DFT results

[r2SCAN meta-GGA] vanadium phosphide VP4 in C2/c, monoclinic: unit cell volume = 331.2 Å³, number of atoms in the cell = 20, volume per atom = 16.56 Å³
[DFT-LDA] magnesium scandium nitride Mg2Sc6N in Fm-3m, cubic: unit cell volume = 711.5 Å³, number of formula units Z = 4
[r2SCAN meta-GGA] Er2Mg3Sb4 in P-3m1: unit cell volume (Z = 2) = 519.3 Å³
[r2SCAN meta-GGA] cesium copper phosphide Cs3Cu3P2 in R-3m, rhombohedral: unit cell volume (hexagonal axes) = 692.9 Å³, number of atoms in the cell = 24, volume per atom = 28.87 Å³